Simulation summary

compound, space group, case, theory, result
Y3Pt7Ge2, Cmmm, -, DFT-r2SCAN, ⟨q_Bader⟩(Y) 1.87 e; ⟨q_Bader⟩(Pt) -0.91 e; ⟨q_Bader⟩(Ge) 0.38 e
Ni3B2, No. 71, -1% axial strain in the [001] direction, PET-OMat-S (machine-learned potential), average volume per atom 9 Å³ per atom
RbCoF3, Cmcm, -, r2SCAN+U, C44 29.1 GPa; C55 29.8 GPa; C66 30.1 GPa
Yb6Ga2As2Se5, No. 166, -, r2SCAN+rVV10, K0 61 GPa
CsCdAsO4, P21/m, (001) surface, DFT-r2SCAN, VBM depth below vacuum 4.6 eV
double perovskite Ca2FeOsO6, -, gap: G0W0, "Meep, on r2SCAN with the gap of VASP's G₀W₀@r2SCAN", mask-induced best-focus difference between two pitches 16.6 nm; dense L/S contrast of the mask 99.9 %
MgZrNi2Bi2, No. 122, "(001) surface plane, half a layer of Ni termination above MgZrBi2", DFT-r2SCAN, E_surf 1.3 J/m2
Mg2VN3, No. 15, -, DFT-r2SCAN, band-gap shift per unit pressure -1.2 meV/GPa; computed V(dE_g/dV) 0.19 eV; computed derivative of the smallest direct gap with respect to ln V -0.87 eV; bulk modulus of elasticity 160 GPa